DFT results

Y<sub>4</sub>IrSe<sub>2</sub>S (#74) by hybrid DFT (HSE06) -> theoretical electronic band gap 0.00 eV
VSb<sub>2</sub>F<sub>8</sub> (#15) by hybrid DFT (HSE06) -> theoretical electronic band gap 2.77 eV
Ge<sub>3</sub>SeS<sub>2</sub> (#11) by GW (G₀W₀@r²SCAN) -> theoretical electronic band gap 1.01 eV
Sc2MnRh3 (Cmmm) by HSEsol -> theoretical electronic band gap 0.00 eV
BiPt<sub>4</sub>Te<sub>8</sub> (#166) by r²SCAN+rVV10 -> theoretical electronic band gap 0.00 eV
In2 Ni1 O6 Pb1 (R3, No. 146) by r²SCAN+U -> theoretical electronic band gap 0.82 eV
Cs<sub>3</sub>SbSe<sub>4</sub> (#62) by r²SCAN+rVV10 -> theoretical electronic band gap 1.94 eV
PtPd3Ge2Si2 (Amm2), on the lattice of PtNi3Ge2Si2 by hybrid DFT (HSE06) -> theoretical electronic band gap 0.00 eV
Y0.65Sc0.35VO4 (I41/a), random alloy by hybrid DFT (HSE06) -> theoretical electronic band gap 4.19 eV
Nb<sub>3</sub>SeI<sub>6</sub>Br (#156) by r²SCAN+rVV10 -> theoretical electronic band gap 0.63 eV
BaAuSi<sub>2</sub>P<sub>3</sub> (#11) by DFT (r2SCAN) -> theoretical electronic band gap 1.13 eV
Ti0.5Sn0.5S2 (Fd-3m), random alloy by hybrid DFT (HSE06) -> theoretical electronic band gap 1.27 eV
AlB<sub>2</sub>N<sub>3</sub> (#156) by GW (G₀W₀@r²SCAN) -> theoretical electronic band gap 4.79 eV
Cu2ZnSnS4 (I-4), +1% uniaxial strain along [001] by HSE12s -> theoretical electronic band gap 1.75 eV
Ca<sub>2</sub>GeSi<sub>2</sub> (#12) by hybrid DFT (HSE06) -> theoretical electronic band gap 0.00 eV
Ta<sub>4</sub>CoC<sub>2</sub> (#63) by revTPSS -> theoretical electronic band gap 0.00 eV